Computed values

HSE06 hybrid DFT run on SrRu2SiP in I4mm finished: atomic volume = 18 Å^3/atom
PET-OMAD-S (machine-learned potential) run on Sr4Ir4Ga2PbGe in I4mm finished: elastic constant C44 = 26.24 GPa, ν (Hill average) = 0.205, longitudinal wave velocity of the polycrystalline aggregate = 3.181 km s⁻¹, transverse acoustic velocity v_T in polycrystalline form = 1.937 km s⁻¹, Debye characteristic temperature from elastic data = 222.2 K
r2SCAN meta-GGA run on Zr2V2C3 in C2/m (remark: metallic, and in good metals electrons carry most of the heat) finished: bulk/shear modulus ratio = 1.76, longitudinal sound velocity = 7.76 km s⁻¹, transverse sound velocity = 4.41 km s⁻¹, Debye velocity = 4.91 km s⁻¹, Debye temp. = 631 K, minimal lattice thermal conductivity (k_min) = 1.7 W/(m K)
r2SCAN meta-GGA run on BaSr2Pt2 in P4/mbm finished: unscreened Drude plasma frequency ħω_p = 2.00 eV, minimum unscreened plasma energy over polarizations = 1.78 eV, ħω of the lowest plasmon = 6.47 eV, solar-weighted absorptance of an optically thick sample = 51 %, visible light transmittance of a 10 nm film = 30 %, hyperbolic bandwidth = 0.00 eV
r2SCAN+rVV10 run on C18H16BrNO4 in P21 finished: b-axis hole effective mass = 10 m_0
r2SCAN meta-GGA run on NaRuO3 in R-3 finished: magnitude of e²qQ/h at the Ru site = 59.3 MHz, Ru NQR frequency ν_NQR (highest line) = 17.8 MHz, electric field gradient V_zz at O = -4.45 ×10²¹ V/m², EFG asymmetry (O) = 0.92, magnitude of e²qQ/h at the O site = 2.75 MHz, O NQR frequency ν_NQR (highest line) = 0.738 MHz
r2SCAN meta-GGA run on Sc4RuRh2Sn in R-3m finished: atomic volume = 18 Å^3/atom
LDA (VWN) run on Hg2STe in R3m finished: DOS within ~0.2 eV of E_F = 0.091 states/eV per atom
r2SCAN+rVV10 run on La2TiWS6 in P4/mcc finished: mass per unit volume = 5.57 g/cm3, formation energy ΔE_cp relative to the most competing phases = 258 meV/atom, cohesion energy = 5.66 eV atom⁻¹, density of states at the Fermi energy = 0.22 per eV per atom
r2SCAN meta-GGA run on YNi6Si6(1 0 1) surface in P-4b2, top layer half a layer of Y, then Ni3Si3 finished: work function φ = 4.2 eV
r2SCAN+rVV10 run on Rb3U2PuS6 in C2/m finished: electron occupation of the 5f subshell per plutonium atom = 5.4, centre of gravity of the occupied Pu 5f states with respect to the Fermi energy = -1.17 eV, electron occupation of the 3p subshell per sulfur atom = 4.7, centre of gravity of the occupied S 3p states with respect to the Fermi energy = -3.78 eV
r2SCAN meta-GGA run on SrZnAsF in P4/nmm finished: energy above the convex hull = 0.0 meV/atom, cohesion energy = 3.87 eV atom⁻¹, mass per unit volume = 5.35 g/cm3
r2SCAN meta-GGA run on ScCoNiB2 in I-4m2 finished: ρλ along the worst axis = 13.0 ×10⁻¹⁶ Ω m²
r2SCAN meta-GGA run on Pd5Zn2In in Pbam finished: N(E_F) = 0.25 per eV per atom
r2SCAN meta-GGA run on Ti2Rh2Co2ZnAl in P-4m2, P-4m2 order with 67% unlike pairs finished: atomic volume = 13 Å^3/atom
r2SCAN meta-GGA run on Ca2RhH5 in I4mm finished: electric field gradient V_zz at Ca = -0.78 ×10²¹ V/m², EFG asymmetry (Ca) = 0.05, magnitude of e²qQ/h at the Ca site = 0.774 MHz, Ca NQR frequency ν_NQR (highest line) = 0.166 MHz, electric field gradient V_zz at Rh = -6.03 ×10²¹ V/m², EFG asymmetry (Rh) = 0.00
GW (G0W0 from r2SCAN) run on Ag2Al2Te3Se in C2 finished: computed E_g^dir = 2.29 eV, Z(VBM) = 0.78, quasiparticle renormalization factor Z at the CBM = 0.80, computed E_g^SOC = 2.17 eV, computed direct band gap with SOC = 2.17 eV
r2SCAN meta-GGA run on CaAu2Zn2Ga in P-3m1 finished: ħω_p = 6.87 eV, v_F,rms = 10.4 ×10⁵ m/s, resistivity–mean free path product (ρλ) = 11.3 ×10⁻¹⁶ Ω m², minimum plasma frequency = 4.88 eV, plasma frequency along the direction where it is highest = 7.67 eV, ρλ along the most favorable axis = 9.56 ×10⁻¹⁶ Ω m²
r2SCAN meta-GGA run on K2(HCO3)F·H2O in P21/m finished: root-mean-square displacement of fluorine atoms along a at 298 K = 0.151 angstrom, root-mean-square displacement of fluorine atoms along b at 298 K = 0.183 angstrom, rms thermal displacement of F atoms parallel to c at 298 K = 0.143 angstrom
r2SCAN meta-GGA run on YZn3 in Pnma (remark: metallic, and in good metals electrons carry most of the heat) finished: κ_e (Wiedemann–Franz, 300 K) = 20 W/(m K), bulk/shear modulus ratio = 1.82, longitudinal sound velocity = 4.61 km s⁻¹, transverse sound velocity = 2.60 km s⁻¹, Debye velocity = 2.89 km s⁻¹, Debye temp. = 328 K, minimal lattice thermal conductivity (k_min) = 0.79 W/(m K)
r2SCAN meta-GGA run on ZnAl2Se3S in P1 (remark: signs depend on the cell's orientation) finished: piezoelectric stress constant (e11) = 0.00 C/m², piezoelectric stress constant (e12) = -0.01 C/m², piezoelectric stress constant (e13) = -0.01 C/m², piezoelectric stress constant (e14) = -0.09 C/m², piezoelectric stress constant (e15) = -0.02 C/m², piezoelectric stress constant (e16) = 0.00 C/m²
r2SCAN+rVV10 run on CaLaAsS in R3m finished: density of states effective mass for electrons = 0.94 m_0, N_C (300 K) = 2.3e+19 per cm³, energy separation between the two lowest conduction bands = 1.99 eV, effective mass (holes) = 0.86 m_0, effective hole mass for density of states calculations = 1.3 m_0, hole effective density of states (Nv) at 300 K = 3.9e+19 per cm³
r2SCAN meta-GGA run on V3Co5 in Cmmm finished: N_3d(E_F) of V in states/(eV·V atom) = 0.93, N_3d(E_F) of Co in states/(eV·Co atom) = 0.40
r2SCAN meta-GGA run on ScFeO3 in R-3c finished: magnetization M = 1.0 Bohr magnetons per atom